At the HSE06 level, ordered CsSn2.5Si1.5B8N8F12 (P1) shows a volume of 16.1 Å³/atom.
At the r²SCAN level, Fr2Al2Sb2O7 (P-3m1) shows a volume of 20.5 Å³/atom.
At the r²SCAN level, Cu4GaGe (Imma) shows a volume of 12.9 Å³/atom.
At the r²SCAN level, Na4Mn3ZrSe8 (R-3m) shows a volume of 22.2 Å³/atom.
At the r²SCAN level, Pd3Ag2 (P4/mmm) shows a volume of 15.8 Å³/atom.
According to r²SCAN, YTeF (P4/nmm) has a volume of 25.0 Å³/atom.
According to r²SCAN, LiMgFeCr2NbO8 (C2/m) has a volume of 10.8 Å³/atom.
At the r2SCAN+rVV10 level, BiSb3Se6 (P21/m) shows a volume of 27.9 Å³/atom.